| formula | symmetry | functional | energy above hull [meV/atom] | cohesive energy [eV/atom] | density [g/cm³] |
|---|---|---|---|---|---|
| Ag₂RhF₅ | Cmcm | DFT (r2SCAN) | 61 | 3.41 | 5.38 |